Within r2SCAN+rVV10 shifted to the HSE06 gap, Rb2Ag2TiSe4 (C222) is found to have a static index of refraction (electronic only) of 2.34, an ion-clamped dielectric constant of 5.49, a 589 nm refractive index of 2.57, a long-wavelength birefringence of 0.032, a birefringence at 589 nm of 0.037 and a direct absorption onset at α = 1 μm⁻¹ of 2.62 eV.
Within r2SCAN+rVV10, Tl3Ac3US8 (R-3m) is found to have a net magnetic moment μ of 0.13 μB/atom.
Within HSE06, Ba2SrSc2WO9 (P-3m1) is found to have a calculated Eg (direct) of 3.91 eV, a ρ of 6.31 g cm⁻³ and a formation energy ΔEcp relative to the most competing phases of 0 meV per atom.
Within r2SCAN+U, Sr7CaMn5Ti3O24 (Cm) is found to have an electron DOS effective mass of 1.3 m_0, a CB effective density of states at 300 K of 3.6e+19 cm^-3, an energy separation to the next conduction band of the same spin of 0.16 eV, an opposite-spin CB edge relative to the overall CB minimum of 0.00 eV, a hole mass of 1.7 m_0 and a valence-band density-of-states effective mass of 2.1 m_0.